Simulation summary

Calculations on the C_As defect in SrZnAsF (space group P4/nmm) (in the growth that favours it most) with r2SCAN with HSE06 band edges (remark: further charges may be stable) yield a formation energy E_f of the defect with charge 0 for a Fermi level at the top of the valence band of 3.02 eV and a formation energy E_f of the defect with charge -1 for a Fermi level at the top of the valence band of 3.42 eV.